First-principles data

CdP$_2$ (cadmium diphosphide) (space group P6$_3$/mmc, no. 194)
functional: MACE-MPA-0 (machine-learned potential)
remark: doubtful: it relaxed to a cell whose proportions differ from the given one's by over 8%
unit-cell volume (Z = 2): 157.3 Å³

TaW$_3$B$_4$ (space group Cm, no. 8)
functional: DFT-PBEsol
unit-cell volume (Z = 2): 167.4 Å³

Lu$_2$Hf$_6$O$_{15}$ (space group P1, no. 1)
functional: r2SCANh
unit-cell volume: 267.0 Å³
number of formula units Z: 1
volume per atom: 11.61 Å³

CdIn$_5$ (space group P4/mmm, no. 123)
functional: DFT-HSE06
unit-cell volume: 156.3 Å³
number of formula units Z: 1

SbSeI (antimony selenide iodide) (space group Pnma, no. 62)
functional: OFR2
unit-cell volume: 378.8 Å³
number of formula units Z: 4
volume per atom: 31.57 Å³

Ac$_3$O$_4$ (space group P$\bar{3}$1m, no. 162)
functional: DFT-r2SCAN
unit-cell volume (Z = 2): 284.9 Å³

Rb3Co2H9 (space group P63/mmc)
functional: DFT-r2SCAN
unit-cell volume (28 atoms): 416.6 Å³

K2LiRhF6 (space group Fm-3m)
functional: DFT-r2SCAN
unit-cell volume: 513.8 Å³
number of atoms in the cell: 40
volume per atom: 12.85 Å³

C$_3$H$_3$P$_7$S$_3$ (space group P$\bar{1}$, no. 2)
functional: rVV10
unit-cell volume (32 atoms): 564.8 Å³

Ni$_2$AuSn (space group Fm$\bar{3}$m, no. 225)
functional: PET-OMat-S (machine-learned potential)
unit-cell volume (Z = 4): 237.1 Å³

TaMoB$_4$ (space group Pmmm, no. 47)
functional: DFT-PBEsol
unit-cell volume: 53.12 Å³
number of formula units Z: 1

La2Zn3Sn3 (space group Pmmm)
functional: DFT-r2SCAN
unit-cell volume: 196.8 Å³
number of atoms in the cell: 8